DFT results

Ag4S2F in Cmcm by r2SCAN => volume of the conventional unit cell 497.8 Å³, number of atoms in the cell 28
Cs3AuO2 in P4_2/mnm by r2SCAN+rVV10 => cell volume 336.7 Å³, number of formula units Z 2
BiCrF6 in R-3 by PET-OMat-S (machine-learned potential) (remark: doubtful: it relaxed to a cell whose proportions differ from the given one's by over 8%) => unit cell volume (hexagonal axes, Z = 3) 407.8 Å³
CdZn2Se3 in P3m1 by LDA => conventional cell volume (6 atoms) 141.7 Å³